Computed values

DFT-r2SCAN run on Pu3PbH [Pm-3m, no. 221] finished: net spin moment = 3.77 μB/atom
DFT-r2SCAN run on SrYbSi4N7 [P63mc, no. 186] finished: net spin moment = 0.08 μB/atom